{"formula": "NaBr (100)/TiS2 (0001) interface", "xc": "r²SCAN+rVV10", "work of separation [J/m²]": 0.238, "shortest distance across [Å]": 3.51, "interface dipole [eV]": -0.104}
{"formula": "Ta3In3Al2", "sg": "P-62m", "xc": "DFT-HSE06", "lowest optical phonon at the zone centre (negative if imaginary) [cm⁻¹]": 60.34}
{"formula": "Sc4Au5Zn", "sg": "P4/mmm", "xc": "DFT-r2SCAN", "nearest neighbours (Au–Zn) [Å]": 2.81, "nearest neighbours (Sc–Au) [Å]": 2.87}
{"formula": "Fe2RhPd2Pt", "sg": "Pmc2_1", "xc": "DFT-r2SCAN", "states at the Fermi level per eV per atom of its element (Fe 3d)": 0.52, "states at the Fermi level per eV per atom of its element (Rh 4d)": 0.48, "states at the Fermi level per eV per atom of its element (Pd 4d)": 0.27, "states at the Fermi level per eV per atom of its element (Pt 5d)": 0.22}
{"formula": "Sc3Cu4Sn2", "sg": "P-62m", "xc": "DFT-r2SCAN", "electrons per atom (filled shells, Sn 5p)": 3.4, "band centre from the Fermi level (filled shells, Sn 5p) [eV]": -2.56}
{"formula": "Y2SiO5 (yttrium orthosilicate)", "sg": "P2_1/c", "case": "at 300 K", "xc": "DFT-r2SCAN", "frequency below which heat is carried (50%) [cm-1]": 70, "frequency below which heat is carried (90%) [cm-1]": 264}
{"formula": "Cu9Ga2Al", "sg": "P4/mmm", "xc": "DFT-r2SCAN", "mean Bader charge (Cu) [e]": -0.23, "mean Bader charge (Ga) [e]": 0.24, "mean Bader charge (Al) [e]": 1.63}
{"formula": "Rh4Ga3Sn", "sg": "I4/mmm", "xc": "DFT-r2SCAN", "states at the Fermi level per eV per atom of its element (Rh 4d)": 0.37, "states at the Fermi level per eV per atom of its element (Ga 4s)": 0.086, "states at the Fermi level per eV per atom of its element (Ga 4p)": 0.13, "states at the Fermi level per eV per atom of its element (Sn 5s)": 0.095, "states at the Fermi level per eV per atom of its element (Sn 5p)": 0.16}